According to DFT (r2SCAN), Hg$_2$PbTe$_4$Zn (#82) has a heat of formation of -0.3 eV/atom. At the derived from the study of a defect (r²SCAN, against HSE06's band edges), and from the study of self-trapping (r²SCAN, with the carrier's self-interaction removed) level, Ge$_3$O$_8$Si (#65) shows an energy cost of replacing a hole with a proton of -1.22 eV. According to DFT (r2SCAN), Pt$_3$Sc$_3$Zn (#63) has a Fermi-level density of states g(E$_F$) in the presence of SOC of 0.65 per eV per atom and an atomisation energy per atom including spin-orbit effects of 5.23 eV/atom. According to r²SCAN with HSE06 band edges, a Te monovacancy in Cu$_2$S$_3$SiTeZn (#8) (in the growth regime where the defect forms most readily) (remark: further charges may be stable) has a ΔH$_f$ (E$_F$ = E$_{VBM}$ + E$_g$/2) of 2.04 eV. According to DFT (r2SCAN), AsFe$_2$P$_3$ (#6) (remark: signs depend on the cell's orientation) has a piezoelectric charge constant (d$_{31}$) of 0.0 pC/N, a piezoelectric charge constant (d$_{32}$) of -0.3 pC/N, a piezoelectric charge constant (d$_{33}$) of -0.2 pC/N and a piezoelectric charge constant (d$_{35}$) of 0.0 pC/N. At the HSE06+D3(BJ) level, Ta3TeSe5 (Cm) shows a heat of formation of -0.8 eV/atom. At the r²SCAN+U level, FeLi$_4$O$_6$Sb (#5) (for T = 300 K) shows a percentage ratio of third-order to harmonic forces under classical thermal sampling of 16, a percentage share of four-phonon interactions in the scattering of heat-conducting phonons of 25 and a percentage of κ$_{lat}$ carried by phonon coherences of 22. At the MS1 level, HfPtSe$_6$Sn (#156) shows an average electron effective mass of 0.43 m_e.